{"formula": "monoclinic (AsF5)15(COF4)", "sg": "No. 6", "xc": "rev-vdW-DF2", "cell volume (96 atoms) [Å³]": 1464}
{"formula": "tetragonal Pb2TiTaO6", "sg": "No. 123", "xc": "SevenNet-l3i5 (machine-learned potential)", "unit-cell volume [Å³]": 132.4, "number of atoms in the cell": 10, "volume per atom [Å³]": 13.24}
{"formula": "orthorhombic Sr2HfS4", "sg": "No. 55", "xc": "HSEsol", "unit cell volume [Å³]": 338.5, "number of atoms in the cell": 14}
{"formula": "tetragonal CuNi5Al2", "sg": "No. 139", "xc": "HSEsol", "unit-cell volume [Å³]": 172.7, "number of atoms in the cell": 16}
{"formula": "tetragonal Ti2AuCu", "sg": "No. 99", "xc": "PBE", "volume of the unit cell (4 atoms) [Å³]": 63.24}
{"formula": "MnTcO4", "sg": "Cmmm", "xc": "r2SCAN", "unit-cell volume [Å³]": 121.2, "number of formula units Z": 2, "volume per atom [Å³]": 10.10}
{"formula": "Hf4GaGe", "sg": "I422", "xc": "r2SCAN", "unit cell volume [Å³]": 232.7, "number of atoms in the cell": 12}
{"formula": "Na2Ca2PAs", "sg": "P4mm", "xc": "LDA", "conventional cell volume [Å³]": 164.3, "number of atoms in the cell": 6, "volume per atom [Å³]": 27.38}
{"formula": "monoclinic InGa5N6", "sg": "No. 8", "xc": "MACE-MPA-0 (machine-learned potential)", "volume of the unit cell (24 atoms) [Å³]": 294.9}
{"formula": "Sc3InN4", "sg": "Pmmm", "xc": "SevenNet-l3i5 (machine-learned potential)", "cell volume [Å³]": 95.55, "number of formula units Z": 1}
{"formula": "tetragonal V2O5", "sg": "No. 139", "xc": "LDA", "cell volume V [Å³]": 208.7, "number of atoms in the cell": 14}
{"formula": "half-Heusler LiAlGe", "xc": "SevenNet-0 (machine-learned potential)", "unit cell volume [Å³]": 217.8, "number of atoms in the cell": 12}
{"formula": "rhombohedral LiBa4Np3O12", "sg": "No. 148", "xc": "r2SCAN+U", "conventional cell volume (hexagonal axes, 60 atoms) [Å³]": 982.8}
{"formula": "triclinic BeV2O6", "sg": "No. 2", "xc": "r2SCAN+U", "volume of the conventional unit cell (Z = 2) [Å³]": 381.8}
{"formula": "monoclinic ordered Rb1.5Na0.5AuSb", "sg": "No. 6", "xc": "PET-OMat-S+D3(BJ) (machine-learned potential)", "volume of the conventional unit cell [Å³]": 268.2, "number of atoms in the cell": 8}
{"formula": "NbW", "sg": "Amm2", "xc": "r2SCAN", "unit-cell volume [Å³]": 268.1, "number of formula units Z": 8}
{"formula": "FeCo3", "sg": "P4/mmm", "xc": "CHGNet 0.3.0 (machine-learned potential)", "unit cell volume (Z = 1) [Å³]": 43.75, "volume per atom [Å³]": 10.94}
{"formula": "BaGa2Te2Se2", "sg": "Cccm", "xc": "HSE06", "unit cell volume (Z = 4) [Å³]": 926.0}
{"formula": "BaCd3O4", "sg": "Pm-3m", "xc": "PET-OMAD-S (machine-learned potential)", "cell volume V (8 atoms) [Å³]": 120.8}
{"formula": "tetragonal MnRu2PtNi4", "sg": "No. 123", "xc": "LDA", "unit cell volume [Å³]": 92.53, "number of atoms in the cell": 8}
{"formula": "cubic Ge7C", "sg": "No. 215", "xc": "rSCAN", "unit cell volume [Å³]": 158.2, "number of atoms in the cell": 8}
{"formula": "tetragonal CoPt2Fe", "sg": "No. 123", "xc": "WC", "volume of the conventional unit cell [Å³]": 53.35, "number of atoms in the cell": 4}
{"formula": "orthorhombic MnAu5", "sg": "No. 65", "xc": "PBEsol", "volume of the conventional unit cell [Å³]": 199.1, "number of formula units Z": 2, "volume per atom [Å³]": 16.59}
{"formula": "monoclinic CuIn2S3I", "sg": "No. 8", "xc": "r2SCAN+rVV10", "unit cell volume [Å³]": 356.0, "number of formula units Z": 2}